r²SCAN run on AgCaSb [#62] finished: modulus of rigidity (G) = 28.1 GPa, Young's modulus of elasticity = 72.2 GPa, lateral contraction ratio ν = 0.29, crystallographic density Dx = 5.98 g/cm3, bulk modulus −V(∂P/∂V) = 55.9 GPa, universal anisotropy factor AU = 0.35
r²SCAN run on Sn₂Ag₂Ca₂Sr [#166] finished: D(EF) = 0.13 per eV per atom
r²SCAN run on SrRh2Cu4 [I4/mmm] finished: bulk elastic modulus = 129 GPa
r2SCAN+rVV10 and r2SCAN run on ordered Mg₀.₇₅Cd₀.₂₅Te [#115] (remark: signs depend on the cell's orientation) finished: piezoelectric polarisation per unit strain, e15 = -0.13 C/m², piezoelectric polarisation per unit strain, e31 = -0.14 C/m²